Within r²SCAN, B33 HfNi (Cmcm) is found to have a unit cell volume of 127.8 Å³, a number of atoms in the cell of 8 and a volume per atom of 15.98 Å³.

MnIrCoPb (F-43m) was studied in TPSS, where its unit-cell volume (Z = 4) equals 244.0 Å³.